DFT results

We ran DFT (PBEsol) on MgHgSe2 (Cm) and found that its unit cell volume is 220.3 Å³, its number of formula units Z is 2 and its volume per atom is 27.54 Å³.
When tetragonal CNTiZr (#123) is calculated with revTPSS, the cell volume V (Z = 1) is 45.29 Å³.